YSb(100) (Fm3̄m) on a Ge(100) (Fd3̄m) substrate by r2SCAN+rVV10 -> shortest distance across 2.77 Å, interface dipole -0.512 eV
AgBiCr4O14 [I4] by DFT (r2SCAN) -> energy of formation -1.60 eV/atom
GaScMgO₄ [P4₁22] by r2SCAN+U -> calculated band gap 4.81 eV
A15 PdV₃ [Pm3̄n] by DFT (r2SCAN) (remark: metallic, and in good metals electrons carry most of the heat) -> bulk over shear modulus 2.01, longitudinal sound speed 6.27 km/s, transverse sound speed 3.43 km/s, mean sound speed 3.83 km/s, Debye temperature 475 K, minimum lattice thermal conductivity 1.3 W/(m K)
Mn₂BiSrO₆ [I4mm] by r2SCAN, for the best-conducting or the mean polarisation (remark: above a zero of ε1 at 1.27 eV that is too damped to count) -> energy of the lowest plasmon for the best-conducting or the mean polarisation 10.69 eV
ZnAu₄Hf [F4̄3m], at the lattice parameters of HfCu₄Zn by DFT (PBEsol) -> density of states within about 0.2 eV of the Fermi level 0.209 states/eV per atom, shear modulus (Hill average) 151.4 GPa, Young's modulus (Hill average) 420.9 GPa, elastic constant C11 752.6 GPa, elastic constant C12 580.2 GPa, elastic constant C44 220.7 GPa
GaCoGe [Pnma] by DFT (r2SCAN) -> lattice constant a 7.773 Å, lattice constant b 3.971 Å, lattice constant c 5.581 Å
Pd₃CuSr₂P₄ [P4̄m2], biaxially strained by -3% in the (001) plane by MS1 (remark: doubtful) -> density of states within about 0.2 eV of the Fermi level 0.307 states/eV per atom